| Compound | Space group | Case | Theory | Wire-grid PER at 193 nm [dB] | 193 nm transmittance as a wire-grid polarizer [%] |
|---|---|---|---|---|---|
| orthorhombic CaTiO3 | #62 | gap: G0W0, wavelength: 193, period: 100, width: 30, height: 150 | Meep, on r2SCAN with the gap of G0W0 from r2SCAN | 30.3 | 27 |